At the r²SCAN level, NpNi2Si2 in #139 shows a cell volume V (10 atoms) of 150.7 Å³.
At the r²SCAN level, LaNiGe2Sn in #107 shows a cell volume V (10 atoms) of 205.9 Å³.
At the r²SCAN level, ScHf44B90 in #65 shows a cell volume V of 2668 Å³, a number of atoms in the cell of 270 and a volume per atom of 9.880 Å³.
According to PET-OMat-S (machine-learned potential), CaEu2Al6Ge6 in #162 has a cell volume V of 333.5 Å³, a number of formula units Z of 1 and a volume per atom of 22.23 Å³.
At the r²SCAN level, anti-CdI2-type silver(I) oxide shows a cell volume V (3 atoms) of 42.66 Å³.
At the r²SCAN level, LiNbOsSn in F-43m shows a cell volume V of 253.6 Å³ and a number of formula units Z of 4.
According to r²SCAN+rVV10, AuAmBr6 in #12 has a cell volume V of 512.5 Å³, a number of atoms in the cell of 16 and a volume per atom of 32.03 Å³.
At the PBEsol level, Nb3CrZn2C in Fd-3m shows a cell volume V (Z = 16) of 1549 Å³ and a volume per atom of 13.83 Å³.
At the r²SCAN level, Ni7Ag in #225 shows a cell volume V (32 atoms) of 363.9 Å³.
According to PET-OMat-S (machine-learned potential), GeSi2N4 in #122 has a cell volume V of 290.2 Å³ and a number of formula units Z of 4.
At the r²SCAN level, Ca2Bi2O2Se3 in #12 shows a cell volume V (18 atoms) of 415.3 Å³ and a volume per atom of 23.07 Å³.
According to BEEF-vdW, Mg2Mn3O8 in #186 has a cell volume V (Z = 2) of 274.8 Å³.
At the r²SCAN level, Na2ZnGeO4 in #7 shows a cell volume V of 211.7 Å³, a number of formula units Z of 2 and a volume per atom of 13.23 Å³.
At the PET-OMat-S (machine-learned potential) level, Nb3MoN4 in #25 shows a cell volume V of 86.84 Å³ and a number of formula units Z of 1.
At the r²SCAN level, Zn2Ge2Sb3As in #5 shows a cell volume V of 430.4 Å³ and a number of formula units Z of 2.
At the r²SCAN level, AlB2-type YB2 in P6/mmm shows a cell volume V of 36.43 Å³, a number of formula units Z of 1 and a volume per atom of 12.14 Å³.
According to r²SCAN, Au2SiSe2S in #36 has a cell volume V (24 atoms) of 632.0 Å³.
At the PBEsol level, Cr2In4SeS7 in #8 shows a cell volume V of 603.4 Å³ and a number of formula units Z of 2.
At the r²SCAN level, K2Na2HgAs2 in R-3m shows a cell volume V (hexagonal axes) of 701.8 Å³ and a number of atoms in the cell of 21.
At the r²SCAN level, YbPu(PO4)2 in #5 shows a cell volume V of 296.6 Å³ and a number of atoms in the cell of 24.
At the MACE-MPA-0 (machine-learned potential) level, YPdGaO4 in #107 shows a cell volume V of 179.5 Å³ and a number of atoms in the cell of 14.
According to r²SCAN+U, manganese sesquioxide in #59 has a cell volume V of 109.4 Å³, a number of atoms in the cell of 10 and a volume per atom of 10.94 Å³.
At the r²SCAN+rVV10 level, rhenium tetrachloride in #2 shows a cell volume V of 511.8 Å³ and a number of formula units Z of 4.
At the r²SCAN+rVV10 level, CsBa7Bi3Se3 in #146 shows a cell volume V (hexagonal axes, 42 atoms) of 1668 Å³ and a volume per atom of 39.71 Å³.
According to r²SCAN, W3MoC4 in #194 has a cell volume V of 165.8 Å³ and a number of formula units Z of 2.
At the PBEsol level, SrPtAl6 in #123 shows a cell volume V of 157.3 Å³ and a number of atoms in the cell of 8.
At the r²SCAN level, GaAl in #123 shows a cell volume V of 33.06 Å³ and a number of formula units Z of 1.
At the PET-OMAD-S (machine-learned potential) level, SrMg2NSb in #123 shows a cell volume V of 100.7 Å³ and a number of atoms in the cell of 5.
At the MACE-MPA-0 (machine-learned potential) level, tantala in #55 shows a cell volume V of 243.2 Å³ and a number of atoms in the cell of 14.
At the PBEsol level, CaO2 in Immm shows a cell volume V (6 atoms) of 74.95 Å³.
At the PBEsol level, ReMoO6 in P4212 shows a cell volume V of 210.5 Å³ and a number of atoms in the cell of 16.
At the PBE level, Pb2SnTiO6 in #44 shows a cell volume V (Z = 2) of 272.4 Å³.